Compound; Space group; Method; Result
W2Te3; No. 12; rev-vdW-DF2; magnetic moment per formula unit 0.00 μB
V2O5; C2/c; r²SCAN+rVV10; net magnetic moment 0.00 μB per formula unit